First-principles data

Crystal  Symmetry  Case  Theory  Remark  Result
CuMnTeO6  P4_2nm, #102  temp. 300 K  r²SCAN+U  -  phonon thermal conductivity in the a direction inside one 100 nm grain 6.9 W/(m·K); κ_L along b in a single 100 nm grain 6.9 W/(m·K); lattice thermal conductivity along the c axis within a single 100 nm grain 7.8 W/(m·K)
CsKIrF6  P312, #149  -  r²SCAN shifted to the HSE06 gap  -  ordinary index n_o at 589 nm (E ⊥ c) 1.48; real part of the refractive index for E ∥ c at 589 nm 1.46
PtInS4  R-3m, #166  -  r²SCAN+rVV10  -  volumetric mass density 5.96 g/cm³; energy relative to competing phases 191 meV atom⁻¹; atomisation energy per atom 3.87 eV/atom; density of states at the Fermi level 0.60 per eV per atom
Ca2SeCl2  R-3m, #166  -  r²SCAN+rVV10 shifted to the HSE06 gap  -  E_onset (direct absorption, α = 1/μm) 4.99 eV; theoretical E_onset − E_g 0.65 eV; E_onset (direct absorption, α = 10/μm) 5.03 eV; α_direct at λ = 589 nm 0.00 per μm; ideal solar cell efficiency for a 0.5 μm thick absorber with direct absorption only 0.0 %
γ-InSe  R3m  Br on Se's site, site 3a at 0 0 0.28, in the growth that favours it most  r²SCAN+rVV10 with HSE06 band edges  -  energy of formation for net charge +1 with the electron chemical potential at the VBM 0.03 eV; energy of formation for net charge 0 with the electron chemical potential at the VBM 1.16 eV; energy of formation for net charge -1 with the electron chemical potential at the VBM 2.50 eV
La4IrAu2  C2/m, #12  -  DFT (r2SCAN)  -  number of 5d electrons per lanthanum atom in filled states 2.1; barycentre of the filled part of the La 5d band referenced to the Fermi energy -2.05 eV; number of 4f electrons per lanthanum atom in filled states 0.2; barycentre of the filled part of the La 4f band referenced to the Fermi energy -2.20 eV; number of 5d electrons per iridium atom in filled states 8.0; barycentre of the filled part of the Ir 5d band referenced to the Fermi energy -2.87 eV
Ca4Nb2O9  P21/c  -  r²SCAN shifted to the HSE06 gap  -  long-wavelength refractive index 2.03; ε_∞ 4.12; n(589 nm) 2.08; static electronic birefringence 0.045; 589 nm birefringence 0.049; Abbe's number 30
ordered AgGa0.5Al0.5Se2  I-4, #82  -  r²SCAN+rVV10  -  bulk modulus K 60 GPa
Ba2TiSe3S  Immm, #71  electron transport  HSE06 with spin–orbit coupling  -  Seebeck coefficient (1e+18 cm⁻³ doping, 600 K) -241 uV/K; Seebeck coefficient (1e+19 cm⁻³ doping, 600 K) -277 uV/K; Seebeck coefficient (1e+20 cm⁻³ doping, 600 K) -99 uV/K
ordered CuBSe0.5S1.5  C2, #5  electron transport  r²SCAN with spin–orbit coupling  -  peak thermoelectric power factor per relaxation time at 300 K 7.1 ×10¹⁰ W/(m K² s); peak thermoelectric power factor per relaxation time at 600 K 24 ×10¹⁰ W/(m K² s); peak thermoelectric power factor per relaxation time at 900 K 45 ×10¹⁰ W/(m K² s)
BaMg3Sn2  C2/m, #12  electron transport  r²SCAN with spin–orbit coupling  The undoped crystal's own electrons and holes change the coefficient by 10 μV/K or more up to 10²¹ per cm³ at 300 K, up to 10²¹ at 600 K and up to 10²¹ at 900 K, and the second set's often at heavier doping and lower temperature too. Those values, of which some even have their sign reversed, hang on the overlap, and on giving electrons and holes the same relaxation time. r2SCAN can close a real gap. HSE06 gives these bands no gap  Seebeck coefficient (1e+18 cm⁻³ doping, 600 K) 17 uV/K; Seebeck coefficient (1e+19 cm⁻³ doping, 600 K) 17 uV/K; Seebeck coefficient (1e+20 cm⁻³ doping, 600 K) 16 uV/K; Seebeck coefficient (1e+21 cm⁻³ doping, 600 K) -3 uV/K
Mg3Zr4N7  I4/mmm, #139  -  DFT (PBEsol)  -  bulk modulus K 220 GPa
Sc3CoAl3Ge2  P-62m, #189  +1.5% (10-10) biaxial strain  SevenNet-l3i5 (machine-learned potential)  -  lowest zone-center optical phonon frequency (negative if imaginary) 116.7 cm^-1
Ti6ZnSn  P-6m2, #187  -  DFT (r2SCAN)  -  electronic density of states at the Fermi level N(E_F) 0.44 per eV per atom
amorphous (HfO2)0.65(PbO)0.25(SiO2)0.1  -  -  r²SCAN+rVV10  a learned potential made the glass  ⟨Z*⟩ of Hf 4.92 e; ⟨Z*⟩ of O -2.45 e; ⟨Z*⟩ of Pb 3.02 e; ⟨Z*⟩ of Si 3.55 e
ordered PtSn0.5Si0.5  P2_1/m, #11  lattice fixed to that of Pt2GaSi  DFT (PBEsol)  -  average nearest-neighbor distance 2.435 Å; mean Sn-site bond distance (CN = 8) 2.711 Å